{"formula": "YIr2Zn3", "sg": "P6/mmm", "xc": "DFT-r2SCAN", "cell volume V (6 atoms) [Å³]": 100.0}